Calculated properties

formula; space group; case; functional; result
C1 N2 O2 Y2 (10-10) surface; P-3m1; half a layer of CN2 termination above YO; r2SCAN; outward shift δz of outer C atoms with respect to mid-slab -0.26 Å
C2 N2 Sn1 Te2; P-1; -; LDA; calculated lowest direct bandgap 1.779 eV